trigonal Hf3GaB3Bi2 (space group P321, trigonal), (0001) slab by DFT (r2SCAN) => adsorption energy of whole H2O in r2SCAN -0.14 eV